DFT results

[DFT (r2SCAN)] Sn3In3Mg2 (Pmmm): compression modulus = 47 GPa
[r2SCAN+rVV10] C17H16Br2N2 (P21): energy separation between the two highest valence bands = 0.00 eV
[r2SCAN+rVV10] CrTl3Sb2Se6 (C2/m): electron effective mass along a direction 3° from [10−1] = 0.28 m0, electron effective mass along a direction 10° from [101] = 0.44 m0, electron effective mass along the b axis = 0.52 m0
[DFT (r2SCAN)] ScBaBS4 (P21/m) (remark: has imaginary modes): high-frequency relative permittivity = 5.93, real part of the refractive index = 2.43, optical birefringence = 0.161, R (below E_g) = 0.174, electronic dipole polarizability = 21.9 Å³ per formula unit, highest polar LO phonon frequency = 692 cm⁻¹
[HSE06 + spin-orbit coupling] brownmillerite GaScSr2O5, mobile electrons: largest ratio of power factor to scattering time at 300 K = 2.8 ×10¹⁰ W/(m K² s), largest ratio of power factor to scattering time at 600 K = 7.6 ×10¹⁰ W/(m K² s), largest ratio of power factor to scattering time at 900 K = 13 ×10¹⁰ W/(m K² s)
[DFT-PBEsol] La2Ni4ZnGe3 (P4mm): average volume per atom = 17 Å^3/atom
[optB88-vdW] sulvanite copper niobium sulfide: E_form = -0.7 eV atom⁻¹
[r2SCAN+rVV10] YCsGeBr6 (P312): 4p-projected electron count per Br site in the occupied bands = 5.4, mean energy of the filled bromine 4p states measured from the valence band edge = -1.87 eV